First-principles data

At the r²SCAN + SOC level, holes in SiTe (Cmc21) (remark: The undoped crystal's own electrons and holes change the coefficient by 10 μV/K or more up to 10¹⁸ per cm³ at 600 K and up to 10¹⁹ at 900 K, and the second set's often at heavier doping and lower temperature too. Those values, of which some even have their sign reversed, hang on the gap, and on giving electrons and holes the same relaxation time. r2SCAN usually makes a gap too narrow. HSE06 gives these bands a gap of 0.91 eV) shows a maximum S²σ/τ at 300 K of 22 ×10¹⁰ W/(m K² s), a maximum S²σ/τ at 600 K of 49 ×10¹⁰ W/(m K² s) and a maximum S²σ/τ at 900 K of 70 ×10¹⁰ W/(m K² s).
At the hybrid DFT (HSE06) level, CrCuSe4 (P2/m) shows an atomic volume of 21.3 A^3/atom.
At the DFT (r2SCAN) level, Ti4TaC3N2 (I4/mmm, No. 139) shows a density of 7.18 g/cc, an energy relative to competing phases of 19 meV/atom, a cohesive energy (E_coh) of 7.25 eV atom⁻¹ and a Fermi-level density of states of 0.34 per eV per atom.
According to r²SCAN with hybrid band edges, amorphous Hf0.8Al0.2O1.9 on Ge (remark: a learned potential made the glass; this method failed its lab check) has a conduction-band offset ΔEc (Hf0.8Al0.2O1.9 relative to Ge) of 2.818 eV and a valence-band offset ΔEv (barrier for holes) of 2.953 eV.
According to hybrid DFT (HSE06), a (01-18) slab of CdInPSe (R3m, No. 160) (CdInPSe-terminated, with CdInPSe beneath, from the bulk band edges) has an E_vac − E_CBM of 4.48 eV.
According to r²SCAN+rVV10, a (20-21) slab of hexagonal dilithium peroxide (remark: may be polar) has a surface energy γ of 1.11 J/m².
According to r²SCAN+rVV10, Rb2Tb2PuS6 (C2/m) has an atomic volume of 29.4 A^3/atom.
According to r²SCAN+rVV10+SOC, AuPd2Zn (I4/mmm) has a density of states within about 0.2 eV of the Fermi energy of 0.263 states/eV per atom and a ⟨vF⟩ of 8.731 10⁵ m/s.
According to r²SCAN+rVV10, PtCrTe4 (P2/m, No. 10) has a principal EFG component Vzz at the Cr site of 1.34 ×10²¹ V/m², a (Vxx − Vyy)/Vzz at the Cr site of 0.43, a magnitude of e²qQ/h at the Cr site of 4.86 MHz and a maximum chromium nuclear quadrupole resonance (NQR) frequency of 2.50 MHz.
According to r²SCAN shifted to the HSE06 gap, GdIrZn4 (F-43m, No. 216) has a direct absorption coefficient at 589 nm of 49 per μm and a maximum theoretical PV efficiency for a 0.5-micrometer-thick absorber (direct absorption only) of 22.3 %.
At the DD-RSH-CAM level, the Se vacancy (VSe) in CuInGeSe4 (I-4, No. 82) shows a charge-state transition level (2+/0) referenced to the VBM of 0.33 eV, a charge-state transition level (2+/0) under the CBM of 1.86 eV, an acceptor ionization energy (0/-) of 1.87 eV, a charge-state transition level (0/-) under the CBM of 0.32 eV, a charge-state transition level (-/2-) referenced to the VBM of 1.95 eV and a charge-state transition level (-/2-) under the CBM of 0.24 eV.
At the DFT (PBEsol) level, PbZn3Se2Te2 (Cm) (on the lattice of CdZn3Se2Te2) shows a lowest optical phonon frequency at Γ (imaginary shown as negative) of 18.70 cm-1.